DFT results

DFT-r2SCAN predicts that CeCs3F7 [Cm, #8] has a ΔE(VB1–VB2) of 0.00 eV.
DFT-r2SCAN predicts that CeSrNa2S4 [P2/m, #10] has a ΔE(VB1–VB2) of 0.09 eV.
r2SCAN+rVV10 gives GaHgSeCl [P3m1, #156] a ΔE(VB1–VB2) of 2.15 eV.
r2SCAN+rVV10 gives Mg2NaCsP2 [P4mm, #99] a ΔE(VB1–VB2) of 0.00 eV.
r2SCAN+rVV10 gives C20H16Cl4 [P-1] a ΔE(VB1–VB2) of 0.00 eV.
DFT-r2SCAN gives Ru3Nb2Si2 [R3m, #160] a ΔE(VB1–VB2) of 0.00 eV.
r2SCAN+rVV10 gives Ca2RbCs2Cl7 [I4/mmm, #139] a ΔE(VB1–VB2) of 0.00 eV.
r2SCAN+rVV10 predicts that C13H13BrO3S [P-1, #2] has a ΔE(VB1–VB2) of 0.00 eV.
DFT-r2SCAN predicts that La2MgHfO6 [R-3] has a ΔE(VB1–VB2) of 0.18 eV.
r2SCAN+rVV10 predicts that AgNaKSb [P2_1/m, #11] has a ΔE(VB1–VB2) of 0.00 eV.
DFT-r2SCAN gives Al4Ga2O9 [P-3c1, #165] a ΔE(VB1–VB2) of 0.00 eV.
DFT-r2SCAN gives RhAsSe [Pca21] a ΔE(VB1–VB2) of 0.12 eV.
r2SCAN+rVV10 predicts that C12H8Cl2N2O4S [P-1, #2] has a ΔE(VB1–VB2) of 0.09 eV.
r2SCAN+rVV10 predicts that Ba2ErInS5 [Cmc21] has a ΔE(VB1–VB2) of 0.00 eV.
DFT-r2SCAN gives TlBi(SO4)2 [R-3] a ΔE(VB1–VB2) of 0.44 eV.
DFT-r2SCAN predicts that barium magnesium fluoride [Cmcm, #63] has a ΔE(VB1–VB2) of 0.00 eV.
r2SCAN+rVV10 gives NaRb2I3 [Immm, #71] a ΔE(VB1–VB2) of 0.00 eV.
r2SCAN+rVV10 predicts that Cs6O2BrCl [R3, #146] has a ΔE(VB1–VB2) of 0.00 eV.
r2SCAN+rVV10 gives LuNaK2P2 [Ibam, #72] a ΔE(VB1–VB2) of 0.54 eV.
DFT-r2SCAN gives CrY2N4 [P2_1/m, #11] a ΔE(VB1–VB2) of 0.48 eV.
r2SCAN+rVV10 gives TiTl2I2Cl4 [I4/mmm, #139] a ΔE(VB1–VB2) of 0.14 eV.
r2SCAN+rVV10 predicts that BiLiCs2Cl6 [Fm-3m, #225] has a ΔE(VB1–VB2) of 0.52 eV.
DFT-r2SCAN predicts that PrPO4 [P21/c] has a ΔE(VB1–VB2) of 0.02 eV.